Computed values

We ran r²SCAN+rVV10 on C₈H₁₀Cl₂O₂Ru (P1̄) and found that its convex hull distance ΔE_hull is 176 meV atom⁻¹, its cohesive energy is 4.65 eV atom⁻¹ and its mass density is 2.25 g/cm³.
We ran r²SCAN on Sr₂CmRuO₆ (P2₁/c) and found that its convex hull distance ΔE_hull is 0.0 meV atom⁻¹, its cohesive energy is 5.70 eV atom⁻¹, its mass density is 7.29 g/cm³, its net magnetic moment is 4 μB per formula unit and its DFT+SOC formation energy is -2.628 eV atom⁻¹.
When rhombohedral ScF₃ (R3̄c) is calculated with r²SCAN, the convex hull distance ΔE_hull is 0.0 meV atom⁻¹, the cohesive energy is 5.92 eV atom⁻¹ and the mass density is 2.64 g/cm³. Experiment gives it a density of 2.62 g/cm³. Experiment gives ScF3 (Pm-3m) a cohesive energy of 5.86 eV per atom (heats of formation).
We ran r²SCAN+rVV10 on KBiPdCl6 (P312) and found that its convex hull distance ΔE_hull is 64 meV atom⁻¹, its cohesive energy is 3.02 eV atom⁻¹, its mass density is 3.57 g/cm³ and its DFT+SOC formation energy is -1.214 eV atom⁻¹.